Within r2SCAN+SOC, MgP4 (P21/c) (remark: The undoped crystal's own electrons and holes change the coefficient by 10 μV/K or more up to 10¹⁹ per cm³ at 900 K, and the second set's often at heavier doping and lower temperature too. Those values hang on the gap, and on giving electrons and holes the same relaxation time. r2SCAN usually makes a gap too narrow. HSE06 gives these bands a gap of 1.20 eV) is found to have a undoped conductivity over relaxation time (600 K) of 0.0033 ×10¹⁸ per Ω m s and a undoped conductivity over relaxation time (900 K) of 0.081 ×10¹⁸ per Ω m s.

AgCsPuSe3 (Cmcm) was studied in r2SCAN+rVV10, where its energy of formation equals -1.34 eV/atom.

A (10-10) surface slab of C2NZr3 (roughly 8 Å in thickness, a {211} face of the cubic parent, outermost carbon substituted with oxygen) was studied in HSE06, where its work function equals 3.55 eV.

orthorhombic zinc silicon nitride (010) was studied in r2SCAN, where its surface energy equals 2.24 J/m2.